Simulation summary

| formula | symmetry | theory | result |
|---|---|---|---|
| Ba2CuF6 | Cmce | DFT-HSE06 | cell volume V 557.0 Å³; number of atoms in the cell 36 |
| rhombohedral In3GaN3Sb | R3m, rhombohedral | DFT-PBEsol | cell volume V (hexagonal axes) 436.2 Å³; number of atoms in the cell 24; volume per atom 18.18 Å³ |
| monoclinic Li6CaCeN4 | P2/m, monoclinic | DFT-r2SCAN | cell volume V (Z = 1) 121.8 Å³; volume per atom 10.15 Å³ |
| monoclinic LiAg2SbO4 | P2/m, monoclinic | DFT-HSE06 | cell volume V 104.2 Å³; number of formula units Z 1 |
| triclinic Hf3O5 | P-1, triclinic | DFT-r2SCAN | cell volume V 589.9 Å³; number of formula units Z 6 |
| hexagonal Ti8AlC4 | P63/mmc, hexagonal | DFT-r2SCAN | cell volume V 348.4 Å³; number of formula units Z 2; volume per atom 13.40 Å³ |
| Au4SnIn | Cmmm | SOGGA | cell volume V (Z = 2) 224.1 Å³ |
| half-Heusler ScPtSb | F-43m | DFT-PBE | cell volume V 261.1 Å³; number of formula units Z 4 |
| monoclinic In8AlGaP6Sb4 | C2, monoclinic | DFT-r2SCAN | cell volume V 1123 Å³; number of formula units Z 2 |
| In4AlP4Sb | Imm2 | DFT-PBEsol | cell volume V (20 atoms) 517.8 Å³ |
| rhombohedral Re4Mn | R-3m, rhombohedral | DFT-r2SCAN | cell volume V (hexagonal axes, 15 atoms) 218.8 Å³ |
| tetragonal In3Al2P5 | I-4m2, tetragonal | PET-OMat-S (machine-learned potential) | cell volume V 480.4 Å³; number of atoms in the cell 20 |
| tetragonal Ba2Sb | I4/mmm, tetragonal | DFT-PBE | cell volume V 532.5 Å³; number of formula units Z 4 |
| hexagonal LiBa2CuBi2 | P-6m2, hexagonal | DFT-PBEsol | cell volume V 184.2 Å³; number of formula units Z 1 |
| orthorhombic Cd2Hg2ZnTe5 | Imm2, orthorhombic | Stillinger-Weber (force field) | cell volume V 653.2 Å³; number of formula units Z 2 |
| tetragonal CdIn2Se4 (cadmium indium selenide) | I-42m, tetragonal | r²SCAN+rVV10 | cell volume V (Z = 2) 397.9 Å³ |